DFT results

rhombohedral Al4Rh3 (space group No. 166); r²SCAN; ΔHf -0.98 eV/atom
CdSb-type ZnAs; r2SCAN+rVV10; bulk modulus 76 GPa